r2SCAN+U gives LaCrSeO6 (P-31c, No. 163) an upper limit of the phonon spectrum of 734 1/cm, an arithmetic mean of the phonon frequencies of 394 1/cm, a first-moment Debye temperature of 757 K, a largest gap in the phonon spectrum of 38 1/cm, a zero-point vibrational energy of 73.4 meV per atom and a specific heat at constant volume at 298 K of 0.445 J g⁻¹ K⁻¹. r²SCAN gives Tm3Au3Sb4 (I-43d, No. 220) an upper limit of the phonon spectrum of 180 1/cm, an arithmetic mean of the phonon frequencies of 102 1/cm, a first-moment Debye temperature of 195 K, a largest gap in the phonon spectrum of 0 1/cm, a zero-point vibrational energy of 18.9 meV per atom and a specific heat at constant volume at 298 K of 0.154 J g⁻¹ K⁻¹. r²SCAN predicts that BaY2F8 (BYF) (C2/m, No. 12) has an upper limit of the phonon spectrum of 504 1/cm, a highest Γ-point LO phonon wavenumber of 504 1/cm, an arithmetic mean of the phonon frequencies of 247 1/cm, a first-moment Debye temperature of 474 K, a largest gap in the phonon spectrum of 0 1/cm and a zero-point vibrational energy of 46.0 meV per atom. In the lab, it shows a Debye temperature of 389 K (calorimetric, from specific heat at 1.5-25 K). r2SCAN+rVV10 predicts that TcC3O3Cl (I-43m, No. 217) has an upper limit of the phonon spectrum of 2119 1/cm, an arithmetic mean of the phonon frequencies of 528 1/cm, a first-moment Debye temperature of 1012 K, a largest gap in the phonon spectrum of 1287 1/cm, a zero-point vibrational energy of 98.1 meV per atom and a specific heat at constant volume at 298 K of 0.639 J g⁻¹ K⁻¹. r²SCAN gives Cu2HgSiSe2S2 (Fmm2, No. 42) an upper limit of the phonon spectrum of 493 1/cm, a highest Γ-point LO phonon wavenumber of 493 1/cm, an arithmetic mean of the phonon frequencies of 186 1/cm, a first-moment Debye temperature of 357 K, a largest gap in the phonon spectrum of 73 1/cm and a zero-point vibrational energy of 34.7 meV per atom. r²SCAN gives Sr3Al3TaSi2O14 (P321, No. 150) an upper limit of the phonon spectrum of 1050 1/cm, a highest Γ-point LO phonon wavenumber of 1050 1/cm, an arithmetic mean of the phonon frequencies of 432 1/cm, a first-moment Debye temperature of 829 K, a largest gap in the phonon spectrum of 29 1/cm and a zero-point vibrational energy of 80.4 meV per atom. r2SCAN+rVV10 predicts that BaZnTiSe4 (P4/nbm, No. 125) has an upper limit of the phonon spectrum of 365 1/cm, a highest Γ-point LO phonon wavenumber of 365 1/cm, an arithmetic mean of the phonon frequencies of 150 1/cm, a first-moment Debye temperature of 288 K, a largest gap in the phonon spectrum of 100 1/cm and a zero-point vibrational energy of 27.9 meV per atom. r²SCAN predicts that LaH3 (Fm-3m) (remark: has imaginary modes; may be too low, without LO-TO splitting) has an upper limit of the phonon spectrum of 1157 1/cm. r2SCAN+rVV10 gives In5Bi3 (I4/mcm, No. 140) an upper limit of the phonon spectrum of 109 1/cm, an arithmetic mean of the phonon frequencies of 60 1/cm, a first-moment Debye temperature of 115 K, a largest gap in the phonon spectrum of 0 1/cm, a zero-point vibrational energy of 11.1 meV per atom and a specific heat at constant volume at 298 K of 0.165 J g⁻¹ K⁻¹. r²SCAN gives ZnIrTaO6 (P42nm, No. 102) an upper limit of the phonon spectrum of 837 1/cm, an arithmetic mean of the phonon frequencies of 363 1/cm, a first-moment Debye temperature of 697 K, a largest gap in the phonon spectrum of 52 1/cm, a zero-point vibrational energy of 67.5 meV per atom and a specific heat at constant volume at 298 K of 0.318 J g⁻¹ K⁻¹. r²SCAN gives zircon-type holmium orthovanadate an upper limit of the phonon spectrum of 976 1/cm, a highest Γ-point LO phonon wavenumber of 972 1/cm, an arithmetic mean of the phonon frequencies of 387 1/cm, a first-moment Debye temperature of 742 K, a largest gap in the phonon spectrum of 267 1/cm and a zero-point vibrational energy of 71.9 meV per atom. r²SCAN predicts that CsCl-type PrCd has an upper limit of the phonon spectrum of 126 1/cm, an arithmetic mean of the phonon frequencies of 79 1/cm, a first-moment Debye temperature of 152 K, a largest gap in the phonon spectrum of 0 1/cm, a zero-point vibrational energy of 14.8 meV per atom and a specific heat at constant volume at 298 K of 0.194 J g⁻¹ K⁻¹. r²SCAN gives Cu2ZnO3 (Pmmn, No. 59) an upper limit of the phonon spectrum of 580 1/cm, a highest Γ-point LO phonon wavenumber of 580 1/cm, an arithmetic mean of the phonon frequencies of 302 1/cm, a first-moment Debye temperature of 579 K, a largest gap in the phonon spectrum of 0 1/cm and a zero-point vibrational energy of 56.1 meV per atom. r²SCAN gives ZnBeSe2 (P3m1, No. 156) an upper limit of the phonon spectrum of 545 1/cm, a highest Γ-point LO phonon wavenumber of 545 1/cm, an arithmetic mean of the phonon frequencies of 227 1/cm, a first-moment Debye temperature of 436 K, a largest gap in the phonon spectrum of 106 1/cm and a zero-point vibrational energy of 42.3 meV per atom. r2SCAN+U gives Mn15O20Br6 (Fm-3m) an upper limit of the phonon spectrum of 708 1/cm, a highest Γ-point LO phonon wavenumber of 690 1/cm, an arithmetic mean of the phonon frequencies of 339 1/cm, a first-moment Debye temperature of 651 K, a largest gap in the phonon spectrum of 25 1/cm and a zero-point vibrational energy of 63.1 meV per atom. r²SCAN predicts that beta-tin has an upper limit of the phonon spectrum of 131 1/cm, an arithmetic mean of the phonon frequencies of 84 1/cm, a first-moment Debye temperature of 161 K, a largest gap in the phonon spectrum of 0 1/cm, a zero-point vibrational energy of 15.6 meV per atom and a specific heat at constant volume at 298 K of 0.207 J g⁻¹ K⁻¹. Measurements on it find a Debye temperature of 195 K (white). r2SCAN+rVV10 gives C5H3N3 (P212121, No. 19) an upper limit of the phonon spectrum of 3231 1/cm, an arithmetic mean of the phonon frequencies of 1013 1/cm, a first-moment Debye temperature of 1943 K, a largest gap in the phonon spectrum of 864 1/cm, a zero-point vibrational energy of 188.4 meV per atom and a specific heat at constant volume at 298 K of 1.08 J g⁻¹ K⁻¹. r2SCAN+rVV10 gives BaAg2TeSe4 (I222, No. 23) (remark: has imaginary modes; may be too low, without LO-TO splitting) an upper limit of the phonon spectrum of 195 1/cm. r²SCAN predicts that Cs2Li14Pb3O14 (Immm, No. 71) has an upper limit of the phonon spectrum of 693 1/cm, a highest Γ-point LO phonon wavenumber of 679 1/cm, an arithmetic mean of the phonon frequencies of 356 1/cm, a first-moment Debye temperature of 683 K, a largest gap in the phonon spectrum of 0 1/cm and a zero-point vibrational energy of 66.2 meV per atom. r²SCAN predicts that Pd2In3 (P-3m1) has an upper limit of the phonon spectrum of 192 1/cm, an arithmetic mean of the phonon frequencies of 115 1/cm, a first-moment Debye temperature of 220 K, a largest gap in the phonon spectrum of 0 1/cm, a zero-point vibrational energy of 21.4 meV per atom and a specific heat at constant volume at 298 K of 0.217 J g⁻¹ K⁻¹. r²SCAN predicts that CaNb2F11 (Ibam) (remark: has imaginary modes; may be too low, without LO-TO splitting) has an upper limit of the phonon spectrum of 677 1/cm. r2SCAN+rVV10 predicts that β-mercuric sulfide (F-43m, No. 216) (remark: may be too low, without LO-TO splitting) has an upper limit of the phonon spectrum of 291 1/cm. r²SCAN predicts that KSn(SO4)F (P-1, No. 2) has an upper limit of the phonon spectrum of 1219 1/cm, a highest Γ-point LO phonon wavenumber of 1218 1/cm, an arithmetic mean of the phonon frequencies of 383 1/cm, a first-moment Debye temperature of 735 K, a largest gap in the phonon spectrum of 325 1/cm and a zero-point vibrational energy of 71.2 meV per atom. r²SCAN predicts that KSbO3-type La3Ir3O11 (remark: may be too low, without LO-TO splitting) has an upper limit of the phonon spectrum of 642 1/cm.